First-principles data

Compound; Space group; Functional; Result
ReO3-type molybdic anhydride; Pm-3m, No. 221; LAK; cell volume V (4 atoms) 55.45 Å³
copper arsenide (Cu2As); P4/nmm, No. 129; MACE-MPA-0 (machine-learned potential); "cell volume V 86.84 Å³; number of atoms in the cell 6; volume per atom 14.47 Å³"
gold(II) fluoride; Cmce, No. 64; r2SCAN+D3(BJ); cell volume V (12 atoms) 181.0 Å³
tin germanide (SnGe3); Cm, No. 8; HSE06; "cell volume V 412.2 Å³; number of formula units Z 4"
HfMnZn11 intermetallic; C2/m, No. 12; r2SCAN; "cell volume V 379.3 Å³; number of formula units Z 2; volume per atom 14.59 Å³"
LiBaAgS2; P42/mmc; r2SCAN; "cell volume V (Z = 2) 216.7 Å³; volume per atom 21.67 Å³"
Ba2AlTaO6; Fm-3m; LDA; "cell volume V 494.2 Å³; number of atoms in the cell 40"
K3InCl6; Fm-3m; PBEsol; cell volume V (Z = 4) 1255 Å³